First-principles data

Calculations on MgNiFeO9P2 [Pnma, No. 62] with r2SCAN+U yield an EFG tensor eigenvalue Vzz for Mg of 0.75 ×10²¹ V/m², a quadrupole asymmetry parameter for magnesium of 0.76, a magnitude of the Mg quadrupole coupling constant of 3.63 MHz, a highest Mg NQR frequency of 0.999 MHz, an EFG tensor eigenvalue Vzz for Ni of 4.38 ×10²¹ V/m² and a quadrupole asymmetry parameter for nickel of 0.54.
Calculations on Cd3NaRb4F12 [Im-3m, No. 229] with DFT-r2SCAN yield an EFG tensor eigenvalue Vzz for Rb of -1.37 ×10²¹ V/m², a quadrupole asymmetry parameter for rubidium of 0.00, a magnitude of the Rb quadrupole coupling constant of 4.41 MHz, a highest Rb NQR frequency of 2.21 MHz, an EFG tensor eigenvalue Vzz for Na of 0.00 ×10²¹ V/m² and an EFG tensor eigenvalue Vzz for Cd of -4.05 ×10²¹ V/m².
With r2SCAN+rVV10, we obtain for ScTl3Se3 [P2_1/m, No. 11] an EFG tensor eigenvalue Vzz for Sc of -0.54 ×10²¹ V/m², a quadrupole asymmetry parameter for scandium of 0.91, a magnitude of the Sc quadrupole coupling constant of 2.88 MHz and a highest Sc NQR frequency of 0.562 MHz.
Calculations on SrCaCuP2O8 [P-1, No. 2] with r2SCAN+U yield an EFG tensor eigenvalue Vzz for Sr of 3.66 ×10²¹ V/m², a quadrupole asymmetry parameter for strontium of 0.96, a magnitude of the Sr quadrupole coupling constant of 27.0 MHz, a highest Sr NQR frequency of 4.15 MHz, an EFG tensor eigenvalue Vzz for Ca of -1.94 ×10²¹ V/m² and a quadrupole asymmetry parameter for calcium of 0.39.
Calculations on PtRh6Mo2 [Fmmm, No. 69] with DFT-r2SCAN yield an EFG tensor eigenvalue Vzz for Mo of 2.04 ×10²¹ V/m², a quadrupole asymmetry parameter for molybdenum of 0.59, a magnitude of the Mo quadrupole coupling constant of 1.09 MHz and a highest Mo NQR frequency of 0.308 MHz.
With r2SCAN+rVV10, we obtain for Rb2KTlCl4 [P2/m] an EFG tensor eigenvalue Vzz for K of 0.33 ×10²¹ V/m², a quadrupole asymmetry parameter for potassium of 0.23, a magnitude of the K quadrupole coupling constant of 0.483 MHz, a highest K NQR frequency of 0.243 MHz, an EFG tensor eigenvalue Vzz for Tl of 1.34 ×10²¹ V/m² and a quadrupole asymmetry parameter for thallium of 0.90.
With DFT-r2SCAN, we obtain for Fe2MnGa [P4/mmm] an EFG tensor eigenvalue Vzz for Ga of 0.15 ×10²¹ V/m², a quadrupole asymmetry parameter for gallium of 0.00, a magnitude of the Ga quadrupole coupling constant of 0.618 MHz and a highest Ga NQR frequency of 0.309 MHz.
With DFT-r2SCAN, we obtain for Sn4Cu3IrLa2 [P-4m2, No. 115] an EFG tensor eigenvalue Vzz for La of -2.89 ×10²¹ V/m², a quadrupole asymmetry parameter for lanthanum of 0.06, a magnitude of the La quadrupole coupling constant of 14.4 MHz and a highest La NQR frequency of 3.08 MHz.
With r2SCAN+rVV10, we obtain for HfAuBa2Se5 [Cmc2_1, No. 36] an EFG tensor eigenvalue Vzz for Hf of -9.99 ×10²¹ V/m², a magnitude of the Hf quadrupole coupling constant of 814 MHz and a highest Hf NQR frequency of 174 MHz.
With DFT-r2SCAN, we obtain for TcSr2NaH6 [Fm-3m, No. 225] an EFG tensor eigenvalue Vzz for Na of 0.00 ×10²¹ V/m², an EFG tensor eigenvalue Vzz for Sr of 0.00 ×10²¹ V/m², an EFG tensor eigenvalue Vzz for Tc of 0.00 ×10²¹ V/m², an EFG tensor eigenvalue Vzz for H of 1.00 ×10²¹ V/m², a quadrupole asymmetry parameter for hydrogen of 0.00 and a magnitude of the H quadrupole coupling constant of 0.069 MHz.
Calculations on Sn2InAu2 [P2_1/m, No. 11] with DFT-r2SCAN yield an EFG tensor eigenvalue Vzz for In of -3.57 ×10²¹ V/m², a quadrupole asymmetry parameter for indium of 0.40, a magnitude of the In quadrupole coupling constant of 66.7 MHz and a highest In NQR frequency of 11.0 MHz.
Calculations on YRhPt4 [Cmmm] with DFT-r2SCAN yield an EFG tensor eigenvalue Vzz for Y of 10.0 ×10²¹ V/m² and a quadrupole asymmetry parameter for yttrium of 0.16.
Calculations on La8NTe3S3 [R-3m, No. 166] with r2SCAN+rVV10 yield an EFG tensor eigenvalue Vzz for S of -0.92 ×10²¹ V/m², a quadrupole asymmetry parameter for sulfur of 0.30, a magnitude of the S quadrupole coupling constant of 1.54 MHz and a highest S NQR frequency of 0.782 MHz.
Calculations on HfTiCu2 [Pmmn] with DFT-r2SCAN yield an EFG tensor eigenvalue Vzz for Hf of -3.84 ×10²¹ V/m², a quadrupole asymmetry parameter for hafnium of 0.04, a magnitude of the Hf quadrupole coupling constant of 313 MHz, a highest Hf NQR frequency of 67.0 MHz, an EFG tensor eigenvalue Vzz for Ti of 0.38 ×10²¹ V/m² and a quadrupole asymmetry parameter for titanium of 0.08.
With DFT-r2SCAN, we obtain for Al2Cu4Zr3 [C2/m, No. 12] an EFG tensor eigenvalue Vzz for Al of 2.39 ×10²¹ V/m², a quadrupole asymmetry parameter for aluminum of 0.32, a magnitude of the Al quadrupole coupling constant of 8.48 MHz and a highest Al NQR frequency of 2.49 MHz.
Calculations on FeYPoO6 [P-31c, No. 163] with r2SCAN+U yield an EFG tensor eigenvalue Vzz for Y of -1.51 ×10²¹ V/m², a quadrupole asymmetry parameter for yttrium of 0.00, an EFG tensor eigenvalue Vzz for Fe of 1.82 ×10²¹ V/m², a quadrupole asymmetry parameter for iron of 0.00, an EFG tensor eigenvalue Vzz for Po of 6.81 ×10²¹ V/m² and a quadrupole asymmetry parameter for polonium of 0.00.
With DFT-r2SCAN, we obtain for Co3U2Si [P6_3/mmc, No. 194] an EFG tensor eigenvalue Vzz for Co of -2.84 ×10²¹ V/m², a quadrupole asymmetry parameter for cobalt of 0.42, a magnitude of the Co quadrupole coupling constant of 28.8 MHz, a highest Co NQR frequency of 6.07 MHz, an EFG tensor eigenvalue Vzz for Si of -0.81 ×10²¹ V/m² and a quadrupole asymmetry parameter for silicon of 0.00.
Calculations on La3ZrIn12 [P4/mmm] with DFT-r2SCAN yield an EFG tensor eigenvalue Vzz for Zr of -4.75 ×10²¹ V/m², a quadrupole asymmetry parameter for zirconium of 0.00, a magnitude of the Zr quadrupole coupling constant of 20.2 MHz and a highest Zr NQR frequency of 6.07 MHz.
With DFT-r2SCAN, we obtain for Al4Ag11Mg9 [Cmmm, No. 65] an EFG tensor eigenvalue Vzz for Al of 1.00 ×10²¹ V/m², a quadrupole asymmetry parameter for aluminum of 0.37, a magnitude of the Al quadrupole coupling constant of 3.56 MHz and a highest Al NQR frequency of 1.04 MHz.
With r2SCAN+U, we obtain for Tl2BaFe3F12 [C2/m] an EFG tensor eigenvalue Vzz for Tl of -11.9 ×10²¹ V/m², a quadrupole asymmetry parameter for thallium of 0.20, an EFG tensor eigenvalue Vzz for Ba of 8.29 ×10²¹ V/m², a quadrupole asymmetry parameter for barium of 0.80, a magnitude of the Ba quadrupole coupling constant of 47.3 MHz and a highest Ba NQR frequency of 26.1 MHz.
With r2SCAN+U, we obtain for CoRb3O3 [P6_3/m, No. 176] an EFG tensor eigenvalue Vzz for Rb of 9.41 ×10²¹ V/m², a quadrupole asymmetry parameter for rubidium of 0.25, a magnitude of the Rb quadrupole coupling constant of 30.4 MHz, a highest Rb NQR frequency of 15.3 MHz, an EFG tensor eigenvalue Vzz for Co of 11.1 ×10²¹ V/m² and a quadrupole asymmetry parameter for cobalt of 0.00.
With DFT-r2SCAN, we obtain for Rh3PtNa3O8 [R-3m, No. 166] an EFG tensor eigenvalue Vzz for Na of -0.48 ×10²¹ V/m², a quadrupole asymmetry parameter for sodium of 1, a magnitude of the Na quadrupole coupling constant of 1.21 MHz, a highest Na NQR frequency of 0.699 MHz, an EFG tensor eigenvalue Vzz for Rh of -1.26 ×10²¹ V/m² and a quadrupole asymmetry parameter for rhodium of 0.65.
Calculations on CsTlS2O8 [P-3, No. 147] with DFT-r2SCAN yield an EFG tensor eigenvalue Vzz for Cs of 6.36 ×10²¹ V/m², a quadrupole asymmetry parameter for cesium of 0.00, a magnitude of the Cs quadrupole coupling constant of 0.528 MHz, a highest Cs NQR frequency of 0.113 MHz, an EFG tensor eigenvalue Vzz for Tl of -4.81 ×10²¹ V/m² and a quadrupole asymmetry parameter for thallium of 0.00.
With DFT-r2SCAN, we obtain for HfMo2Al2 [P4/mbm] an EFG tensor eigenvalue Vzz for Hf of -3.94 ×10²¹ V/m², a quadrupole asymmetry parameter for hafnium of 0.00, a magnitude of the Hf quadrupole coupling constant of 321 MHz, a highest Hf NQR frequency of 68.8 MHz, an EFG tensor eigenvalue Vzz for Mo of -9.60 ×10²¹ V/m² and a quadrupole asymmetry parameter for molybdenum of 0.07.